Simulation summary

rhombohedral LiBH4 in R3m | DFT (PBE) | volume of the unit cell (hexagonal axes, 18 atoms) 158.2 Å³ | volume per atom 8.790 Å³
trigonal Y3PtZn2 in P-3m1 | DFT (PBEsol) | unit-cell volume 127.6 Å³ | number of formula units Z 1 | volume per atom 21.26 Å³